Calculated properties

r2SCAN+U predicts that NaCr3O8 (space group C2/m) (at 300 K) has a grain-interior phonon thermal conductivity parallel to a at 100 nm grain size of 1.7 W/(m K), a phonon thermal conductivity in the b direction inside one 100 nm grain of 3.7 W/(m K) and a single-grain lattice thermal conductivity κ_l (c axis, 100 nm grain) of 1.2 W/(m K).

DFT-r2SCAN gives In2CrS4 (space group Imma) an electric field gradient (EFG) V_zz at chromium nuclei of -3.96 ×10²¹ V/m², a quadrupole asymmetry parameter for chromium of 0.04, a magnitude of C_Q(Cr) of 14.4 MHz and a frequency of the uppermost Cr NQR line of 7.18 MHz.

r2SCAN with HSE06 band edges predicts that interstitial Mg in akimotoite (MgSiO3) (space group R-3) (remark: further charges may be stable) has a number of unpaired electrons (q = +2) of 0.00 and a number of unpaired electrons (q = +1) of 1.

r2SCAN+rVV10 predicts that barium zinc zirconium selenide (Ba2ZnZrSe5) (space group Cmc21) has a K/G of 1.87, a P-wave velocity V_P of 3.73 km/s, a transverse sound velocity of 2.08 km/s, an average sound speed v_avg of 2.32 km/s, a θ_Debye of 228 K and a theoretical minimum κ_L of 0.48 W/(m K).

r2SCAN+rVV10 gives defect chalcopyrite CdIn2Te4 (space group I-4) an electron DOS mass m_de of 0.14 mₑ, a N_c at 300 K of 1.3e+18 cm⁻³, an energy difference between the first and second conduction bands of 0.56 eV, an effective hole mass of 0.53 mₑ, a DOS effective mass m*_DOS (holes) of 1.2 mₑ and a hole effective density of states (Nv) at 300 K of 3.3e+19 cm⁻³.

DFT-r2SCAN gives Sc3Ru2 (space group I4/mmm) a ħω_p (intraband, unscreened) of 4.39 eV, a lowest principal unscreened plasma frequency of 4.11 eV, a first (lowest) plasmon energy of 12.35 eV, a solar absorptance at zero transmittance of 46 %, a VLT (10 nm film) of 30 % and a width of the hyperbolic region of 0.00 eV.

MACE-MPA-0 (machine-learned potential) gives the Sr-Cd-Mg compound SrCd4Mg (space group P4/mmm) a c44 of 17.61 GPa and a Voigt-Reuss-Hill Poisson ratio ν_VRH of 0.345.

DFT-r2SCAN gives erbium iridium germanide (ErIrGe) (space group Pnma) an average formation energy E_f for a vacancy set of 2.01 eV.

r2SCAN+rVV10 predicts that In2SiS5 (space group P21) has a formation enthalpy of -0.72 eV atom⁻¹.

r2SCAN with HSE06 band edges gives a N-for-O substitution (N_O) in lanthanum palladium oxide (La2Pd2O5) (space group P42/m) (8k position, fractional coordinates 0.2, 0.59, 0.24) a (+/0) CTL above the VBM of 0.52 eV, a (+/0) CTL below the CBM of 2.36 eV, a (0/-) CTL above the VBM of 1.61 eV and a (0/-) CTL below the CBM of 1.26 eV.

r2SCAN+rVV10 predicts that zinc beryllium telluride (ZnBeTe2) (space group I-42d) (absolute temperature 600 K) has an ω at 50% κ_ph accumulation of 38 1/cm and an ω at 90% κ_ph accumulation of 99 1/cm.

DFT-r2SCAN gives potassium gold hydride (KAuH2) (space group Pnma) a volume per atom of 19.5 A^3/atom.

HSE06+D3(BJ) gives tantalum sulfide (Ta2S) (space group P4/nmm) a calculated electronic band gap of 0.00 eV.

DFT-r2SCAN gives Eu6SeO12 (space group R-3) a basal-plane hole effective mass of 17 mₑ and a hole effective mass along the c axis of 3.8 mₑ.

DFT-r2SCAN gives LaFe2Ge2 (space group I4/mmm) an avg. spin mag. moment per Fe (own + induced) of 2.7 μB.

DFT-HSE06 predicts that scandium vanadium oxide (Sc2V2O7) (space group P-1) has a high-frequency dielectric constant of 4.74, a refr. index of 2.18, a refractive index anisotropy (Δn) of 0.362, a reflectance R (hν < E_g) of 0.137 and an electronic polarizability of 18.6 Å³ per formula unit.

DFT-r2SCAN gives a neutral Ta vacancy in Y3TaO7 (space group C2221) (Ta-rich) a formation energy without structural relaxation of 19.45 eV and a net moment change of 3 μB.

r2SCAN + spin-orbit coupling gives mobile electrons in tantalum antimonide (TaSb2) (space group C2/m) (remark: The undoped crystal's own electrons and holes change the coefficient by 10 μV/K or more up to 10²⁰ per cm³ at 300 K, up to 10²⁰ at 600 K and up to 10²¹ at 900 K, and the second set's often at heavier doping and lower temperature too. Those values hang on the overlap, and on giving electrons and holes the same relaxation time. HSE06 gives these bands no gap) a (S²σ/τ)_max at T = 300 K of 5.4 ×10¹⁰ W/(m K² s), a (S²σ/τ)_max at T = 600 K of 14 ×10¹⁰ W/(m K² s) and a (S²σ/τ)_max at T = 900 K of 19 ×10¹⁰ W/(m K² s).

DFT-r2SCAN predicts that potassium silver palladium fluoride (KAgPdF6) (space group P312) has an electron DOS mass m_de of 13 mₑ, a N_c at 300 K of 1.2e+21 cm⁻³, an energy difference between the first and second conduction bands of 0.05 eV, a DOS effective mass m*_DOS (holes) of 47 mₑ, a hole effective density of states (Nv) at 300 K of 8.1e+21 cm⁻³ and an energy separation between the two highest valence bands of 0.00 eV.

r2SCAN+rVV10 with HSE06 band edges predicts that a Se-on-S antisite defect (Se_S) in Zr2SeS3 (space group C2/m) (most favourable growth environment for this defect, position 4i, (x, y, z) = (0.13, 0, 0.19)) has a defect formation energy ΔH_D,q (q = 0, E_F = E_V) of 0.00 eV.

r2SCAN shifted to the HSE06 gap predicts that YHSe (space group P-6m2) has a calculated onset energy in excess of the band gap E_g of 0.44 eV, a direct optical absorption onset E_onset at 10 μm⁻¹ of 3.72 eV, a direct-transition absorption coefficient α(589 nm) of 0.00 per μm and a limiting efficiency of a 0.5-micrometre-thick solar cell based on the direct absorption spectrum of 6.3 %.

DFT-r2SCAN predicts that barium gallium oxide (BaGa12O19) (space group P63mc) (absolute temperature 600 K) has a lattice thermal conductivity κ_L of 2.1 W/(m K), an isotopically pure lattice thermal conductivity of 2.1 W/(m K), a lattice thermal conductivity at a crystallite size of 100 nm of 1.9 W/(m K), a lattice heat diffusivity of 0.58 mm²/s, a C_V of 3.63 MJ/(m³ K) and a specific-heat-weighted anharmonic phonon linewidth in percent of frequency of 4.8.

r2SCAN+SOC predicts that the (001) surface of Mg2LaY2 (space group Cmcm) (8.2 Å film) has a calculated electronic band gap of 0.00 eV.

PET-OMat-S (machine-learned potential) gives vanadium selenide (V3Se) (space group Pm-3n) (using the Nb3Se cell parameters) (remark: without LO-TO splitting) a maximum zone-center phonon frequency (no LO-TO splitting) of 129 1/cm.